Computed values

Task: estimate the DFT (PBEsol) result for a neutral Sn vacancy in a sheet of Sn2PtS6 (27-atom cell).
Answer: E_vac − E_VBM 5.52 eV

Task: estimate the r2SCAN with HSE06 band edges result for Ge vacancy in Ru2Ge3 (Pbcn) (site 8d at 0.17 0.07 0.59, in the growth that favours it most) (remark: further charges may be stable).
Answer: formation energy (charge -4, Fermi level at VBM) 2.71 eV

Task: estimate the DFT (r2SCAN) result for cubic YV₂Al₂₀ (#227).
Answer: average Bader volume of Y 15.7 Å^3, average Bader volume of V 15.0 Å^3 and average Bader volume of Al 16.4 Å^3

Task: estimate the DFT (r2SCAN) result for triclinic Y₇Ta₃O₁₈ (#2).
Answer: elastic constant C11 275 GPa, elastic constant C12 102 GPa, elastic constant C13 121 GPa, elastic constant C22 263 GPa, elastic constant C23 127 GPa and elastic constant C33 325 GPa